Simulation summary

| formula | symmetry | method | result |
|---|---|---|---|
| C<sub>3</sub>CrMoY<sub>2</sub> | Cm | DFT (r2SCAN) | elastic constant (C46) 17.6 GPa |
| Ni<sub>3</sub>Pd<sub>2</sub>Ta | Cmmm | DFT (r2SCAN) | elastic constant (C11) 304 GPa; elastic constant (C12) 172 GPa; elastic constant (C13) 180 GPa; elastic constant (C22) 307 GPa; elastic constant (C23) 175 GPa; elastic constant (C33) 279 GPa |
| La3Zn4Ge2 | C2/m | DFT (r2SCAN) | elastic constant (C46) -1.4 GPa |
| C<sub>10</sub>H<sub>14</sub>LiN<sub>5</sub>O<sub>3</sub> | P-1 | r2SCAN+rVV10 | elastic constant (C44) 3.7 GPa; elastic constant (C55) 3.4 GPa; elastic constant (C66) 3.3 GPa; elastic constant (C14) 1.1 GPa; elastic constant (C15) 0.9 GPa; elastic constant (C16) -1.3 GPa |